Computed values

Task: estimate the r²SCAN result for the Ba-Au-Bi compound Ba4Au3Bi (space group No. 139).
Answer: mean Bader basin volume (Ba) 28.4 Å³, mean Bader basin volume (Au) 38.0 Å³ and mean Bader basin volume (Bi) 46.4 Å³

Q: What does r²SCAN give for Fe3Te4 (space group R-3)?
A: The plasma frequency is 2.31 eV, the rms Fermi velocity is 3.45 ×10⁵ m/s, the resistivity times mean free path is 35.0 ×10⁻¹⁶ Ω m², the lowest plasma frequency is 2.15 eV, the highest plasma frequency is 2.39 eV and the resistivity times mean free path along best axis is 33.7 ×10⁻¹⁶ Ω m².

Task: estimate the HSE result for the barium scandium bismuth oxide Ba2ScBiO6 (space group No. 148) (ε_biax = +1% in the (0001) plane).
Answer: volume 14.8 Å³/atom

Q: What does r²SCAN give for PdSe (palladium(II) selenide) (space group No. 131)?
A: The mean Bader charge (Pd) is 0.22 e and the mean Bader charge (Se) is -0.22 e.

Q: What does GGA-PBEsol give for Li2InAlSeS3 (space group P1)?
A: The lowest optical phonon at the zone centre (negative if imaginary) is 82.70 cm⁻¹.

Q: What does GGA-PBEsol give for defect chalcopyrite cadmium thiogallate (space group No. 82)?
A: The lattice constant a is 5.517 Å, the lattice constant c is 10.18 Å, the density is 4.073 g/cm³ and the mean distance to the nearest neighbour is 2.319 Å.
As measured, it has a = 5.577, c = 10.08 Å (defect chalcopyrite, 298 K) and a density of 4.03 g/cm³ (defect chalcopyrite).

Task: estimate the GGA-PBEsol result for the scandium vanadium nitride ScVN2 (space group No. 227).
Answer: volume 9.6 Å³/atom

Task: estimate the r²SCAN result for the Ca-Cu-Ga compound Ca2Cu3Ga (space group No. 194) (remark: metallic, and in good metals electrons carry most of the heat).
Answer: bulk over shear modulus 1.94, longitudinal sound speed 4.71 km/s, transverse sound speed 2.60 km/s, mean sound speed 2.90 km/s, Debye temperature 331 K and minimum lattice thermal conductivity 0.81 W/(m K)